compound  symmetry  theory  result
rutile nickel fluoride  P42/mnm  r2SCAN+rVV10  conventional cell volume (Z = 2) 65.40 Å³
trigonal Co2Ge2Si  P-3m1  HISS  volume of the conventional unit cell 61.51 Å³; number of formula units Z 1
hexagonal Ru3B  P6322  r²SCAN  volume of the conventional unit cell 98.48 Å³; number of atoms in the cell 8
monoclinic CaCu6HgW8O32  C2  r2SCAN+U  cell volume (Z = 2) 1097 Å³
tetragonal Hf2Co2Pt2ZnAl  P-4m2  r²SCAN  unit cell volume 121.8 Å³; number of atoms in the cell 8; volume per atom 15.22 Å³
V3Al  P4/mmm  HSE  conventional cell volume (4 atoms) 54.34 Å³
rhombohedral lead metagermanate  R-3  r²SCAN  volume of the unit cell (hexagonal axes, Z = 6) 483.0 Å³
orthorhombic Li2CdMn4N4  Pmm2  r²SCAN  unit-cell volume 138.4 Å³; number of atoms in the cell 11
tetragonal La2Pt2CdH5  P4/mbm  r2SCAN+D4  unit cell volume (Z = 2) 285.4 Å³
triclinic SeOCl2  P-1  r2SCAN+D4  cell volume (Z = 2) 202.8 Å³; volume per atom 25.35 Å³
BaCaHf2O6  I-42m  MACE-MPA-0+D3(BJ) (machine-learned potential)  unit cell volume 275.1 Å³; number of atoms in the cell 20; volume per atom 13.76 Å³
LiMgAlSi3As6  P21  HSEsol  unit cell volume 1045 Å³; number of atoms in the cell 48